Calculated properties

Compound	Space group	System	Functional	Chemical isomer shift of antimony with respect to InSb [mm/s]	Sb Mössbauer quadrupole coupling constant e²qQ [mm/s]	Principal component of the electric field gradient at the antimony site [×10²¹ V/m²]	EFG asymmetry parameter η at the Sb site
Tl₄InSbCl₁₂	P4/mmm, #123	Sb-121 Moessbauer spectrometry	r²SCAN+rVV10	4.57	-0.67	1.53	0.00
NaSnSbTe3	P3m1	121Sb Mössbauer spectrum	r²SCAN+rVV10	-6.85	-0.42	0.96	0.00
RbPuSbO₆	Imma, #74	Sb-121 Moessbauer spectrometry	r2SCAN	8.34	2.28	-5.19	0.19
GdPdSbO₆	P312, #149	Sb-121 Moessbauer spectrometry	r2SCAN	7.44	-2.23	5.09	0.00
MgPd9Sb2	P4/mmm	121Sb Mössbauer spectrum	r2SCAN	0.39	-0.22	0.50	0.00
LaIr₂SnSb	P4/nmm, #129	Sb-121 Moessbauer spectrometry	r2SCAN	2.12	4.99	-11.4	0.00
FrPbSb	C2/m, #12	Sb-121 Moessbauer spectrometry	r²SCAN+rVV10	-0.45	6.28	-14.3	0.12